Simulation summary

Formula; Symmetry; Method; Result
CrFeGe2; P21; r2SCAN; "Cr 3d orbital occupancy per atom 5.3; normalized first moment of the occupied Cr 3d projected density of states about EF -1.98 eV; Fe 3d orbital occupancy per atom 6.8; normalized first moment of the occupied Fe 3d projected density of states about EF -2.53 eV; Ge 4s orbital occupancy per atom 1.4; normalized first moment of the occupied Ge 4s projected density of states about EF -9.18 eV"
SrMgIn; P4/nmm; r2SCAN; "In 5s orbital occupancy per atom 1.6; normalized first moment of the occupied In 5s projected density of states about EF -5.31 eV; In 5p orbital occupancy per atom 3.6; normalized first moment of the occupied In 5p projected density of states about EF -1.32 eV"
orthorhombic ScHf2Cu4Ge4; Immm; r2SCAN; "Sc 3d orbital occupancy per atom 2.0; normalized first moment of the occupied Sc 3d projected density of states about EF -2.39 eV; Hf 5d orbital occupancy per atom 3.2; normalized first moment of the occupied Hf 5d projected density of states about EF -3.20 eV; Cu 3d orbital occupancy per atom 9.7; normalized first moment of the occupied Cu 3d projected density of states about EF -4.17 eV"
rhombohedral Ni3Ge2S2; R-3m; r2SCAN; "Ni 3d orbital occupancy per atom 8.8; normalized first moment of the occupied Ni 3d projected density of states about EF -2.22 eV; Ge 4s orbital occupancy per atom 1.7; normalized first moment of the occupied Ge 4s projected density of states about EF -8.34 eV; Ge 4p orbital occupancy per atom 2.5; normalized first moment of the occupied Ge 4p projected density of states about EF -3.95 eV"
triclinic Li2PbPdCl8; P-1; r²SCAN+rVV10; "Pb 6s orbital occupancy per atom 2.0; centroid of the occupied Pb 6s PDOS (E_VBM = 0) -6.06 eV; Pb 6p orbital occupancy per atom 1.2; Pd 4d orbital occupancy per atom 8.3; centroid of the occupied Pd 4d PDOS (E_VBM = 0) -3.99 eV; Cl 3p orbital occupancy per atom 5.4"
tetragonal LaZrIr; P4/nmm; r2SCAN; "Ir 5d orbital occupancy per atom 7.9; normalized first moment of the occupied Ir 5d projected density of states about EF -2.97 eV"
rhombohedral Rb2Pt(IO3)6; R-3; r2SCAN; "Rb 4p orbital occupancy per atom 6.0; centroid of the occupied Rb 4p PDOS (E_VBM = 0) -8.26 eV; Pt 5d orbital occupancy per atom 7.6; centroid of the occupied Pt 5d PDOS (E_VBM = 0) -3.31 eV; I 5p orbital occupancy per atom 2.3; centroid of the occupied I 5p PDOS (E_VBM = 0) -5.20 eV"
KYRuH6; F-43m; r2SCAN; "K 3p orbital occupancy per atom 6.0; centroid of the occupied K 3p PDOS (E_VBM = 0) -11.97 eV; Y 4d orbital occupancy per atom 1.6; centroid of the occupied Y 4d PDOS (E_VBM = 0) -2.06 eV; Ru 4d orbital occupancy per atom 7.5; centroid of the occupied Ru 4d PDOS (E_VBM = 0) -0.98 eV"
monoclinic Ba6RhTe2I3; C2/m; r²SCAN+rVV10; "Ba 5p orbital occupancy per atom 6.0; normalized first moment of the occupied Ba 5p projected density of states about EF -14.83 eV; Rh 4d orbital occupancy per atom 9.1; normalized first moment of the occupied Rh 4d projected density of states about EF -2.18 eV; Te 5s orbital occupancy per atom 1.9; normalized first moment of the occupied Te 5s projected density of states about EF -11.76 eV"
La5AgTe8; I-4; r²SCAN+rVV10; "Ag 4d orbital occupancy per atom 9.9; centroid of the occupied Ag 4d PDOS (E_VBM = 0) -3.32 eV; La 5d orbital occupancy per atom 1.9; La 4f orbital occupancy per atom 0.2; centroid of the occupied La 4f PDOS (E_VBM = 0) -1.18 eV; Te 5s orbital occupancy per atom 1.7"
Tm3Ru; Pnma; r2SCAN; "Tm 5d orbital occupancy per atom 2.0; normalized first moment of the occupied Tm 5d projected density of states about EF -1.80 eV; Ru 4d orbital occupancy per atom 7.6; normalized first moment of the occupied Ru 4d projected density of states about EF -2.21 eV"
orthorhombic Ca3GaAlGe2; Imm2; r2SCAN; "Ge 4s orbital occupancy per atom 1.5; normalized first moment of the occupied Ge 4s projected density of states about EF -8.56 eV; Ge 4p orbital occupancy per atom 3.7; normalized first moment of the occupied Ge 4p projected density of states about EF -2.29 eV"
Sc2ZrPt9; P4/mmm; r2SCAN; "Sc 3d orbital occupancy per atom 1.8; normalized first moment of the occupied Sc 3d projected density of states about EF -3.13 eV; Zr 4d orbital occupancy per atom 2.9; normalized first moment of the occupied Zr 4d projected density of states about EF -3.71 eV; Pt 5d orbital occupancy per atom 9.0; normalized first moment of the occupied Pt 5d projected density of states about EF -3.44 eV"
tetragonal LaIrPtP2; P4/nmm; r2SCAN; "Pt 5d orbital occupancy per atom 8.9; normalized first moment of the occupied Pt 5d projected density of states about EF -3.67 eV; P 3p orbital occupancy per atom 3.5; normalized first moment of the occupied P 3p projected density of states about EF -4.77 eV"
hexagonal Ba4SrInGa5; P-6m2; r2SCAN; "Ga 4s orbital occupancy per atom 1.2; normalized first moment of the occupied Ga 4s projected density of states about EF -6.11 eV; Ga 4p orbital occupancy per atom 2.5; normalized first moment of the occupied Ga 4p projected density of states about EF -2.60 eV"
trigonal TlYSnBr6; P-31c; r²SCAN+rVV10; "Tl 6s orbital occupancy per atom 2.0; centroid of the occupied Tl 6s PDOS (E_VBM = 0) -3.88 eV; Tl 6p orbital occupancy per atom 0.8; Y 4d orbital occupancy per atom 1.7; Sn 5s orbital occupancy per atom 2.0; centroid of the occupied Sn 5s PDOS (E_VBM = 0) -4.90 eV"
Ca2ZnGa; Fm-3m; r2SCAN; "Zn 3d orbital occupancy per atom 10; normalized first moment of the occupied Zn 3d projected density of states about EF -7.24 eV; Ga 4s orbital occupancy per atom 1.6; normalized first moment of the occupied Ga 4s projected density of states about EF -5.74 eV; Ga 4p orbital occupancy per atom 3.5; normalized first moment of the occupied Ga 4p projected density of states about EF -1.19 eV"
monoclinic Ca6(Te2O6)(TeO3)2Br4; C2/m; r2SCAN; "O 2p orbital occupancy per atom 5.1; centroid of the occupied O 2p PDOS (E_VBM = 0) -2.29 eV"
cubic MgRuIrSb; F-43m; r2SCAN; "Ru 4d orbital occupancy per atom 7.8; normalized first moment of the occupied Ru 4d projected density of states about EF -2.80 eV; Ir 5d orbital occupancy per atom 8.4; normalized first moment of the occupied Ir 5d projected density of states about EF -3.65 eV; Sb 5s orbital occupancy per atom 1.5; normalized first moment of the occupied Sb 5s projected density of states about EF -11.63 eV"
tetragonal Mg2Cu2AgZn5; P4/mbm; r2SCAN; "Cu 3d orbital occupancy per atom 9.8; normalized first moment of the occupied Cu 3d projected density of states about EF -3.67 eV; Ag 4d orbital occupancy per atom 9.9; normalized first moment of the occupied Ag 4d projected density of states about EF -5.34 eV; Zn 3d orbital occupancy per atom 10; normalized first moment of the occupied Zn 3d projected density of states about EF -7.75 eV"
BaMgF4; Cmcm; r2SCAN; "Ba 5p orbital occupancy per atom 5.9; centroid of the occupied Ba 5p PDOS (E_VBM = 0) -8.34 eV; F 2p orbital occupancy per atom 5.8; centroid of the occupied F 2p PDOS (E_VBM = 0) -1.08 eV"
monoclinic BaPt2SnBi; P21/m; r²SCAN+rVV10; "Sn 5p orbital occupancy per atom 2.9; normalized first moment of the occupied Sn 5p projected density of states about EF -3.37 eV; Bi 6s orbital occupancy per atom 1.8; normalized first moment of the occupied Bi 6s projected density of states about EF -11.19 eV; Bi 6p orbital occupancy per atom 3.5; normalized first moment of the occupied Bi 6p projected density of states about EF -3.38 eV"
monoclinic SrPt2SnBi; P21/m; r²SCAN+rVV10; "Bi 6s orbital occupancy per atom 1.8; normalized first moment of the occupied Bi 6s projected density of states about EF -11.24 eV; Bi 6p orbital occupancy per atom 3.4; normalized first moment of the occupied Bi 6p projected density of states about EF -3.50 eV"
trigonal KSrPuBr6; P-31c; r²SCAN+U; "K 3p orbital occupancy per atom 6.0; centroid of the occupied K 3p PDOS (E_VBM = 0) -12.74 eV; Pu 6d orbital occupancy per atom 1.9; Pu 5f orbital occupancy per atom 5.2; centroid of the occupied Pu 5f PDOS (E_VBM = 0) -0.56 eV; Br 4p orbital occupancy per atom 5.5"
rhombohedral BaAgAuZn; R3m; r2SCAN; "Zn 3d orbital occupancy per atom 10; normalized first moment of the occupied Zn 3d projected density of states about EF -7.66 eV"
rhombohedral Sc2TeSe; R-3m; r2SCAN; "Sc 3d orbital occupancy per atom 2.0; normalized first moment of the occupied Sc 3d projected density of states about EF -2.90 eV; Te 5s orbital occupancy per atom 1.7; normalized first moment of the occupied Te 5s projected density of states about EF -12.58 eV; Te 5p orbital occupancy per atom 4.7; normalized first moment of the occupied Te 5p projected density of states about EF -4.15 eV"
monoclinic Ba2RuO2Se2; C2/m; r2SCAN; "Ba 5p orbital occupancy per atom 5.9; centroid of the occupied Ba 5p PDOS (E_VBM = 0) -11.91 eV; Ru 4d orbital occupancy per atom 6.4; centroid of the occupied Ru 4d PDOS (E_VBM = 0) -2.68 eV; O 2p orbital occupancy per atom 5.1; centroid of the occupied O 2p PDOS (E_VBM = 0) -2.92 eV"
orthorhombic LiLa2ThS5; Cmc21; r2SCAN; "S 3p orbital occupancy per atom 4.6; normalized first moment of the occupied S 3p projected density of states about EF -4.26 eV"
rhombohedral bismuth telluride; R3m; r²SCAN+rVV10; "Bi 6s orbital occupancy per atom 2.0; centroid of the occupied Bi 6s PDOS (E_VBM = 0) -10.93 eV; Bi 6p orbital occupancy per atom 2.6; Te 5s orbital occupancy per atom 1.9; centroid of the occupied Te 5s PDOS (E_VBM = 0) -10.81 eV; Te 5p orbital occupancy per atom 4.3"
tetragonal Sc6InAl; P4/mmm; r2SCAN; "Sc 3d orbital occupancy per atom 1.8; normalized first moment of the occupied Sc 3d projected density of states about EF -1.07 eV; In 5s orbital occupancy per atom 1.2; normalized first moment of the occupied In 5s projected density of states about EF -5.91 eV; In 5p orbital occupancy per atom 2.9; normalized first moment of the occupied In 5p projected density of states about EF -1.93 eV"
hexagonal CsK4AuBi2; P63/mmc; r²SCAN+rVV10; "Bi 6s orbital occupancy per atom 1.8; centroid of the occupied Bi 6s PDOS (E_VBM = 0) -9.63 eV; Bi 6p orbital occupancy per atom 4.5; centroid of the occupied Bi 6p PDOS (E_VBM = 0) -0.75 eV"
orthorhombic Bi3B5O12; Pnma; r²SCAN+rVV10; "O 2p orbital occupancy per atom 4.9; centroid of the occupied O 2p PDOS (E_VBM = 0) -3.44 eV"